Simulation summary

## V6O (space group P-31m)
r2SCAN+SOC results
calculated band gap: 0.00 eV

## KPbBiBr6 (space group P-31c)
HSE06 results
calculated band gap: 3.77 eV

## monoclinic Cs2WBr4F2 (space group C2/m)
HSE06 results
calculated band gap: 1.74 eV

## tetragonal K2BP2O8 (space group I-42d)
r²SCAN results
calculated band gap: 0.00 eV